First-principles data

Within GGA-PBEsol, TiTaO4 (space group Cmmm) is found to have a total spin moment per formula unit of 0.61 μB.

quaternary Heusler MnCoNiSn (space group F-43m) was studied in GGA-PBE, where its total spin moment per formula unit equals 5.04 μB.

hexagonal GeSb2Te4 was studied in r²SCAN+D4, where its total spin moment per formula unit equals 0.00 μB.

Within revPBE, szomolnokite (FeSO4·H2O) (space group C2/c) (remark: in its own antiferromagnetic order) is found to have a total spin moment per formula unit of 0.00 μB.

Within r²SCAN, HoO(OH) (space group R3m) (remark: 4f moments left out) is found to have a total spin moment per formula unit of 0.00 μB.

Within r²SCAN+rVV10, CaMgSnS4 (space group P4_122) is found to have a total spin moment per formula unit of 0.00 μB.

Within DFT-LDA, Ag2RuBr6 (space group R-3) is found to have a total spin moment per formula unit of 2.00 μB.

Within r²SCAN+rVV10, La2Ni2Cd (space group P4/mbm) is found to have a total spin moment per formula unit of 0.00 μB.

Li4Cd3ZnP4 (space group I-42m) was studied in r²SCAN, where its total spin moment per formula unit equals 0.00 μB.

Ra2AuP (space group Fm-3m) was studied in r²SCAN, where its total spin moment per formula unit equals 0.00 μB.

Within r²SCAN, RbLaV2O7 (space group P4/mmm) is found to have a total spin moment per formula unit of 0.00 μB.

KNiGe (space group P4/nmm) was studied in r²SCAN+rVV10, where its total spin moment per formula unit equals 0.00 μB.

Pt3Ni2 (space group C2/m) was studied in HISS, where its total spin moment per formula unit equals 3.77 μB.

Within DFT-LDA, V2NiPd5 (space group I4/mmm) (remark: another spin order may be lower) is found to have a total spin moment per formula unit of 2.34 μB.

Within GGA-PBEsol, NiS (space group P2_13) is found to have a total spin moment per formula unit of 0.00 μB.

FeCoSn2 (space group P2/m) was studied in GGA-PBE (remark: other calculations of this phase find no net moment), where its total spin moment per formula unit equals 1.52 μB.